DFT results

Ti2NiAg2 in I4/mmm, tetragonal / r2SCAN (remark: the magnetic order is undecided) / maximum magnetic moment on an individual atom 0.64 μ_B / volume magnetization μ0M 0.35 T / spin polarization ratio at the Fermi energy (absolute value) 36 % / energetic preference for ferromagnetism over the lowest-lying alternative ordering 3 meV per magnetic atom
BaPbNbVO6 in F-43m / r2SCAN / maximum magnetic moment on an individual atom 1.40 μ_B / volume magnetization μ0M 0.00 T / spin polarization ratio at the Fermi energy (absolute value) 0.00 % / energetic preference for ferromagnetism over the lowest-lying alternative ordering -35 meV per magnetic atom